1. AuTi5N4 (P63/mmc): r2SCAN magnetic moment 0.00 μB/formula unit
2. PtUSb (P63/mmc): r2SCAN (remark: another spin order may be lower) net moment 2.89 μB/formula unit
3. Al4Co3Mn (P4/mmm): LDA magnetic moment per formula unit 1.70 μB
4. Sn2VNb4Si (I4/mcm): PBE total spin moment per formula unit 0.00 μB